DFT results

compound	space group	method	remark	energy of mixing from BN and BP in the P63mc structure [meV/atom]
B4PN3	Cm	r²SCAN+rVV10	doubtful: it includes the strain energy of another functional's geometry	498.8